Simulation summary

DFT (PBEsol) gives zirconium monotelluride [P-6m2] a conventional cell volume of 46.34 Å³ and a number of formula units Z of 1.